DFT results

## In4N2PSb (space group P3m1, no. 156), -3% biaxial strain in the (0001) plane, other dimensions held
DFT-PBEsol results
remark: doubtful
energy relative to the unstrained cell: 19.98 meV/atom

## Cd2Hg2ZnS5 (space group I-4m2, no. 119), -1.5% biaxial strain in the (001) plane
DFT-PBEsol results
energy relative to the unstrained cell: 1.809 meV/atom
mean in-plane stress, positive in tension: -0.821 GPa

## Pb5S2SeTe2 (space group I4mm, no. 107), +0.8% biaxial strain in the (110) plane
MACE-MPA-0 (machine-learned potential) results
energy relative to the unstrained cell: 0.965 meV/atom
mean in-plane stress, positive in tension: 0.593 GPa

## Zr8AgAuIn2 (space group C2/m), +1% biaxial strain in the (001) plane
PET-MAD-S 1.6 (machine-learned potential) results
remark: doubtful: it relaxed to a cell whose proportions differ from the given one's by over 8%
energy relative to the unstrained cell: 0.252 meV/atom
mean in-plane stress, positive in tension: 0.111 GPa

## Sc2SiGeO7 (space group Cm, no. 8), -0.75% biaxial strain in the (001) plane
rigid-ion Morse (force field) results
energy relative to the unstrained cell: 0.904 meV/atom
mean in-plane stress, positive in tension: -1.599 GPa

## La3FeAl2O9 (space group Cmmm, no. 65), +1.6% uniaxial strain along [010], other dimensions held
PET-OMat-S (machine-learned potential) results
energy relative to the unstrained cell: 2.682 meV/atom
uniaxial stress, positive in tension: 4.717 GPa

## Zn8S5Se2Te (space group P3m1, no. 156), +1.5% biaxial strain in the (0001) plane
Stillinger-Weber (force field) results
energy relative to the unstrained cell: 5.190 meV/atom
mean in-plane stress, positive in tension: 2.513 GPa

## Ti8SnGeN4O2 (space group Imm2, no. 44), -2.4% biaxial strain in the (001) plane
PET-MAD-S 1.6 (machine-learned potential) results
energy relative to the unstrained cell: 13.26 meV/atom
mean in-plane stress, positive in tension: -7.986 GPa

## MgHg3ZnTe5 (space group R3m, no. 160), -1.2% uniaxial strain along [11-20]
DFT-PBEsol results
energy relative to the unstrained cell: 0.585 meV/atom
uniaxial stress, positive in tension: -0.482 GPa

## In2Ga3As5 (space group Imm2, no. 44), +3% biaxial strain in the (001) plane, other dimensions held
DFT-PBEsol results
energy relative to the unstrained cell: 17.66 meV/atom
mean in-plane stress, positive in tension: 3.655 GPa

## Na2Li2MgZnTe4 (space group Cm), +3.6% uniaxial strain along [010]
PET-OMAD-S (machine-learned potential) results
energy relative to the unstrained cell: 3.985 meV/atom
uniaxial stress, positive in tension: 1.333 GPa

## MgSnO2 (space group I4mm, no. 107), -0.5% biaxial strain in the (100) plane
DFT (LDA) results
energy relative to the unstrained cell: 0.196 meV/atom
mean in-plane stress, positive in tension: -0.272 GPa

## L12 Pt3In (space group Pm-3m, no. 221), -1.6% uniaxial strain along [110]
PET-OMAD-S (machine-learned potential) results
energy relative to the unstrained cell: 2.482 meV/atom
uniaxial stress, positive in tension: -3.237 GPa

## BaCaBeSb2 (space group Cmc21, no. 36), -0.8% biaxial strain in the (100) plane
DFT (r2SCAN) results
energy relative to the unstrained cell: 0.886 meV/atom
mean in-plane stress, positive in tension: -0.596 GPa

## BiGaO3 (space group Cm, no. 8), +2% biaxial strain in the (001) plane
DFT-PBEsol results
energy relative to the unstrained cell: 6.409 meV/atom
mean in-plane stress, positive in tension: 3.894 GPa

## ZnCdO2 (space group P4/mmm, no. 123), +2.4% uniaxial strain along [001]
MACE-MPA-0 (machine-learned potential) results
energy relative to the unstrained cell: 2.561 meV/atom
uniaxial stress, positive in tension: 2.760 GPa

## CuCo2Al3 (space group I4/mmm), +2.25% shear strain between [100] and [001]
PET-OMAD-S (machine-learned potential) results
energy relative to the unstrained cell: 2.356 meV/atom
shear stress: 2.853 GPa

## TiPd7 (space group Fm-3m, no. 225), -1.5% biaxial strain in the (001) plane
EAM (force field) results
energy relative to the unstrained cell: 2.630 meV/atom
mean in-plane stress, positive in tension: -1.938 GPa

## ZrTi2Se6 (space group C2/m, no. 12), +2% biaxial strain in the (001) plane, other dimensions held
r²SCAN+D3(BJ) results
energy relative to the unstrained cell: 4.606 meV/atom
mean in-plane stress, positive in tension: 1.708 GPa

## tungsten triselenide (space group Im-3, no. 204), -3% biaxial strain in the (001) plane
DFT-PBEsol results
energy relative to the unstrained cell: 28.91 meV/atom
mean in-plane stress, positive in tension: -7.694 GPa

## NbIrSn (space group F-43m), -1.6% biaxial strain in the (001) plane
DFT (r2SCAN) results
energy relative to the unstrained cell: 9.516 meV/atom
mean in-plane stress, positive in tension: -4.724 GPa

## Mg3Nb6O11 (space group P-3m1, no. 164), +1.5% biaxial strain in the (10-10) plane, other dimensions held
PET-OMat-S (machine-learned potential) results
energy relative to the unstrained cell: 6.769 meV/atom
mean in-plane stress, positive in tension: 5.731 GPa

## MgB2C2 (space group Pnnm, no. 58), +3.6% shear strain between [010] and [001]
DFT (LDA) results
energy relative to the unstrained cell: 2.457 meV/atom
shear stress: 2.455 GPa

## HgZn3Se2Te2 (space group R3m, no. 160), +2% uniaxial strain along [1-100]
r²SCAN+D3(BJ) results
energy relative to the unstrained cell: 1.949 meV/atom
uniaxial stress, positive in tension: 1.176 GPa

## B19 TiPt (space group Pmma, no. 51), -1% biaxial strain in the (001) plane
EAM (force field) results
energy relative to the unstrained cell: 2.075 meV/atom
mean in-plane stress, positive in tension: -2.064 GPa

## K2HfTeO6 (space group Fm-3m, no. 225), -1.2% uniaxial strain along [001]
SevenNet-l3i5 (machine-learned potential) results
energy relative to the unstrained cell: 1.962 meV/atom
uniaxial stress, positive in tension: -4.056 GPa

## InGa4AlSb6 (space group P3m1, no. 156), -4.5% uniaxial strain along [11-20], other dimensions held
SOGGA results
energy relative to the unstrained cell: 18.59 meV/atom
uniaxial stress, positive in tension: -4.648 GPa

## MgHg4STe4 (space group I-4m2), +1.5% biaxial strain in the (001) plane, other dimensions held
MACE-MPA-0 (machine-learned potential) results
energy relative to the unstrained cell: 3.840 meV/atom
mean in-plane stress, positive in tension: 1.156 GPa

## Pb2SnSTe2 (space group P3m1, no. 156), +0.8% biaxial strain in the (0001) plane
vdW-DF3-opt2 results
energy relative to the unstrained cell: 0.751 meV/atom
mean in-plane stress, positive in tension: 0.515 GPa

## Ca2PbBr6 (space group C2/m, no. 12), +2.4% biaxial strain in the (001) plane
rVV10 results
energy relative to the unstrained cell: 3.671 meV/atom
mean in-plane stress, positive in tension: 0.703 GPa

## SrPbTeO6 (space group P312, no. 149), +4.5% shear strain between [0001] and [11-20]
MACE-MPA-0+D3(BJ) (machine-learned potential) results
energy relative to the unstrained cell: 3.101 meV/atom
shear stress: 1.374 GPa

## Hf2GaN (space group P63/mmc), +1.5% uniaxial strain along [1-100]
GAM results
energy relative to the unstrained cell: 2.654 meV/atom
uniaxial stress, positive in tension: 3.705 GPa